- ZrAuGe2 (zirconium gold germanide) (P4/nmm): BLYP density of states N(E) averaged over approximately EF ± 0.2 eV 0.488 states/eV per atom
- PbZnSe2 (lead zinc selenide), isolated sheet, two layers, turned 180°, Se over a hollow: DFT (LDA) density of states N(E) averaged over approximately EF ± 0.2 eV 0.384 states/eV per atom
- Ta-W-Co compound Ta5WCo4 (P4/mmm): hybrid DFT (HSE06) density of states N(E) averaged over approximately EF ± 0.2 eV 0.728 states/eV per atom
- MgSc3Se (magnesium scandium selenide) (Cmmm): DFT (PBEsol) density of states N(E) averaged over approximately EF ± 0.2 eV 0.815 states/eV per atom
- Mg-Pt-Pd compound Mg3PtPd2 (P4/mmm), (101) surface plane, 11.5 Å film: DFT (r2SCAN) density of states N(E) averaged over approximately EF ± 0.2 eV 0.295 states/eV per atom
- Nb3Se2 (I4/mmm): r2SCAN+rVV10 density of states N(E) averaged over approximately EF ± 0.2 eV 0.391 states/eV per atom
- TaIr (I41/amd), (101) surface, 10.6 Å film: DFT (r2SCAN) density of states N(E) averaged over approximately EF ± 0.2 eV 0.720 states/eV per atom
- V-Fe-Ni compound VFe2Ni5 (I4/mmm): DFT (r2SCAN) (remark: doubtful) density of states N(E) averaged over approximately EF ± 0.2 eV 0.550 states/eV per atom, spin polarisation near the Fermi level -69.55 %, polycrystalline shear modulus in the Voigt-Reuss-Hill approximation 102.0 GPa, Young's modulus E in the Hill approximation 260.7 GPa, single-crystal elastic constant C11 380.3 GPa, single-crystal elastic constant C12 56.23 GPa
- NbVP (niobium vanadium phosphide) (P-62m): vdW-DF density of states N(E) averaged over approximately EF ± 0.2 eV 0.511 states/eV per atom
- Mn-Ga-Sn compound MnGaSn, (001)-oriented film, about 12 Å thick: DFT (PBEsol) density of states N(E) averaged over approximately EF ± 0.2 eV 0.731 states/eV per atom, spin polarisation near the Fermi level 26.49 %, maximum local spin moment 2.408 μB
- Mg-Hf-Ir-Zn compound MgHfIrZn (F-43m), on the lattice of MgTiIrZn: MS2 density of states N(E) averaged over approximately EF ± 0.2 eV 0.521 states/eV per atom, Fermi velocity averaged over the Fermi surface 4.933 10⁵ m/s
- Y2C electride (R-3m): DFT (LDA) density of states N(E) averaged over approximately EF ± 0.2 eV 0.927 states/eV per atom, Fermi velocity averaged over the Fermi surface 2.375 10⁵ m/s
- Ba3O2 (barium oxide) (I4_1md), (110) surface plane, 5.5 Å film: TM density of states N(E) averaged over approximately EF ± 0.2 eV 0.592 states/eV per atom
- Mn-Ni-Cu compound MnNi2Cu (I4/mmm): HSEsol density of states N(E) averaged over approximately EF ± 0.2 eV 0.336 states/eV per atom, spin polarisation near the Fermi level -33.30 %, maximum local spin moment 3.937 μB
- Mg-La-Pt-Au compound MgLaPtAu (R3m): vdW-DF-C09 density of states N(E) averaged over approximately EF ± 0.2 eV 0.469 states/eV per atom, Fermi velocity averaged over the Fermi surface 5.779 10⁵ m/s
- ZrPt8 (I4/mmm): r2SCAN-L density of states N(E) averaged over approximately EF ± 0.2 eV 0.961 states/eV per atom